Calculated properties

Y2MnTe4 in Fd-3m was studied in r²SCAN+rVV10, where its isochoric heat capacity (50 K) equals 82.6 J/(mol K), its isochoric heat capacity (100 K) equals 137.2 J/(mol K), its isochoric heat capacity (200 K) equals 163.8 J/(mol K), its isochoric heat capacity (298 K) equals 169.4 J/(mol K), its isochoric heat capacity (600 K) equals 173.6 J/(mol K) and its isochoric heat capacity (1000 K) equals 174.3 J/(mol K).

Within DFT-PBEsol, iridium (Ir) is found to have a mean linear thermal expansion coefficient at 300 K of 6.088 10⁻⁶/K, a mean Grüneisen parameter at 300 K of 2.469, a heat capacity at constant pressure at 300 K of 24.86 J/(mol K) and an entropy at 298.15 K of 35.17 J/(mol K). Experiment gives it a linear thermal expansion coefficient of 6.5 10⁻⁶/K (273 to 373 K), a Grüneisen parameter of 1.97, a heat capacity of 24.9 J/(mol K) (fcc, 273 K) and a standard entropy of 35.48 J/(mol K) (fcc, 298.15 K).

NiAg2GeS4 in P1 was studied in DFT (r2SCAN), where its vibrational entropy (50 K) equals 48.0 J/(mol K), its vibrational entropy (100 K) equals 108.8 J/(mol K), its vibrational entropy (200 K) equals 207.2 J/(mol K), its vibrational entropy (298 K) equals 276.8 J/(mol K), its vibrational entropy (600 K) equals 409.6 J/(mol K) and its vibrational entropy (1000 K) equals 509.6 J/(mol K).

Within r²SCAN+rVV10, NbTiSe in P4/nmm is found to have an energy above hull of 19 meV/atom, a cohesive energy of 5.66 eV/atom, a states at Fermi level of 0.54 per eV per atom, an unenhanced Sommerfeld coefficient of 3.81 mJ/(mol K²) and a density of 6.55 g/cm³.

FeMn in Imma was studied in DFT (r2SCAN), where its energy above hull equals 108 meV/atom, its cohesive energy equals 3.84 eV/atom, its states at Fermi level equals 0.51 per eV per atom, its unenhanced Sommerfeld coefficient equals 2.38 mJ/(mol K²) and its density equals 7.17 g/cm³.

Within DFT (r2SCAN), Ca2Zn3Ga5 in Ibam is found to have an energy above hull of 8 meV/atom, a cohesive energy of 2.69 eV/atom, a states at Fermi level of 0.27 per eV per atom, an unenhanced Sommerfeld coefficient of 6.3 mJ/(mol K²) and a density of 5.50 g/cm³.

Hf4CoZn3 in P4/mmm was studied in DFT (r2SCAN), where its energy above hull equals 23 meV/atom, its cohesive energy equals 4.59 eV/atom, its states at Fermi level equals 0.67 per eV per atom, its unenhanced Sommerfeld coefficient equals 12.56 mJ/(mol K²), its density equals 11.67 g/cm³ and its formation energy with spin-orbit coupling equals -0.267 eV/atom.

Within DFT (r2SCAN), CrPa4O10 in P-1 is found to have an energy above hull of 34 meV/atom, a cohesive energy of 7.40 eV/atom, a states at Fermi level of 0.34 per eV per atom, an unenhanced Sommerfeld coefficient of 12.0 mJ/(mol K²), a density of 9.63 g/cm³ and a formation energy with spin-orbit coupling of -3.596 eV/atom.

WV6Si in Pm-3 was studied in DFT (r2SCAN), where its energy above hull equals 55 meV/atom, its cohesive energy equals 5.31 eV/atom, its states at Fermi level equals 0.64 per eV per atom, its unenhanced Sommerfeld coefficient equals 12.08 mJ/(mol K²), its density equals 7.98 g/cm³ and its formation energy with spin-orbit coupling equals -0.230 eV/atom.

Within DFT (r2SCAN), CoMn3Sc2 in C2/m is found to have an energy above hull of 26 meV/atom, a cohesive energy of 3.91 eV/atom, a states at Fermi level of 0.75 per eV per atom, an unenhanced Sommerfeld coefficient of 10.62 mJ/(mol K²) and a density of 5.61 g/cm³.

ScAsO4 in Cmcm was studied in DFT (r2SCAN), where its isochoric heat capacity (50 K) equals 13.2 J/(mol K), its isochoric heat capacity (100 K) equals 42.0 J/(mol K), its isochoric heat capacity (200 K) equals 84.0 J/(mol K), its isochoric heat capacity (298 K) equals 107.4 J/(mol K), its isochoric heat capacity (600 K) equals 135.0 J/(mol K) and its isochoric heat capacity (1000 K) equals 144.0 J/(mol K).

CaY5As6 in C2/m was studied in r²SCAN+rVV10, where its energy above hull equals 33 meV/atom, its cohesive energy equals 5.23 eV/atom, its states at Fermi level equals 0.22 per eV per atom, its unenhanced Sommerfeld coefficient equals 6.2 mJ/(mol K²) and its density equals 5.23 g/cm³.

Within r²SCAN+rVV10, non-crystalline C33Si67 (2.352 g/cm3) (remark: a learned potential made the glass) is found to have a vibrational entropy at 300 K of 1.76 k_B per atom and a zero-point energy of 82.2 meV/atom.

ZrAg2 in I4/mmm was studied in DFT (r2SCAN), where its energy above hull equals 37 meV/atom, its cohesive energy equals 3.86 eV/atom, its states at Fermi level equals 0.29 per eV per atom, its unenhanced Sommerfeld coefficient equals 2.04 mJ/(mol K²) and its density equals 8.99 g/cm³.

Zr2RuPt3Si4 in P-4m2 was studied in DFT (r2SCAN), where its energy above hull equals 40 meV/atom, its cohesive energy equals 6.32 eV/atom, its states at Fermi level equals 0.31 per eV per atom, its unenhanced Sommerfeld coefficient equals 7.4 mJ/(mol K²), its density equals 10.19 g/cm³ and its formation energy with spin-orbit coupling equals -0.980 eV/atom.

Within DFT (r2SCAN), Au2AgBa6 in Pnnm is found to have an energy above hull of 19 meV/atom, a cohesive energy of 2.86 eV/atom, a states at Fermi level of 0.67 per eV per atom, an unenhanced Sommerfeld coefficient of 14.31 mJ/(mol K²), a density of 4.89 g/cm³ and a formation energy with spin-orbit coupling of -0.419 eV/atom.

Within DFT (r2SCAN), LaInAs2O8 in I-4 is found to have a vibrational entropy (50 K) of 18 J/(mol K), a vibrational entropy (100 K) of 65 J/(mol K), a vibrational entropy (200 K) of 160 J/(mol K), a vibrational entropy (298 K) of 239 J/(mol K), a vibrational entropy (600 K) of 415 J/(mol K) and a vibrational entropy (1000 K) of 559 J/(mol K).

Within r²SCAN+rVV10, Y2Se3 in Fddd is found to have an isochoric heat capacity (50 K) of 43.5 J/(mol K), an isochoric heat capacity (100 K) of 88.5 J/(mol K), an isochoric heat capacity (200 K) of 113.5 J/(mol K), an isochoric heat capacity (298 K) of 119.5 J/(mol K), an isochoric heat capacity (600 K) of 123.5 J/(mol K) and an isochoric heat capacity (1000 K) of 124.0 J/(mol K).

GaPd2Ca5 in I4/mcm was studied in DFT (r2SCAN), where its energy above hull equals 0.0 meV/atom, its cohesive energy equals 3.24 eV/atom, its states at Fermi level equals 0.27 per eV per atom, its unenhanced Sommerfeld coefficient equals 5.04 mJ/(mol K²) and its density equals 3.70 g/cm³.

Within PET-OMAD-S (machine-learned potential), AlMoTaTi in F-43m is found to have a lowest optical phonon at the zone centre (negative if imaginary) of 154.2 cm⁻¹, a mean linear thermal expansion coefficient at 300 K of 7.601 10⁻⁶/K, a mean Grüneisen parameter at 300 K of 1.635, a heat capacity at constant pressure at 300 K of 92.40 J/(mol K) and an entropy at 298.15 K of 119.32 J/(mol K).

Ni9Fe2Ti in P4/mmm was studied in DFT (r2SCAN), where its energy above hull equals 22 meV/atom, its cohesive energy equals 4.88 eV/atom, its states at Fermi level equals 0.61 per eV per atom, its unenhanced Sommerfeld coefficient equals 17.3 mJ/(mol K²) and its density equals 8.62 g/cm³.

Within DFT (r2SCAN), Pd2Eu5 in C2/c is found to have an energy above hull of 0.0 meV/atom, a cohesive energy of 3.20 eV/atom, a states at Fermi level of 0.81 per eV per atom, an unenhanced Sommerfeld coefficient of 13.30 mJ/(mol K²) and a density of 7.28 g/cm³.

Within DFT (r2SCAN), Al3InAg4La2 in P-4m2 is found to have an energy above hull of 51 meV/atom, a cohesive energy of 3.63 eV/atom, a states at Fermi level of 0.62 per eV per atom, an unenhanced Sommerfeld coefficient of 14.7 mJ/(mol K²) and a density of 6.79 g/cm³.

GaTa3C in Cmcm was studied in r²SCAN, quasi-harmonic to first order, at constant pressure, with the electrons' part, if any, where its heat capacity at constant pressure at 300 K by r2SCAN equals 109.0 J/(mol K).